Calculations on hafnon (hafnium orthosilicate) (under an applied pressure of 6 GPa) with HSE06@PBE yield a theoretical energy band gap of 7.56 eV. In the lab, HfSiO4 (amorphous) at ambient pressure shows a band gap of 6.0 eV.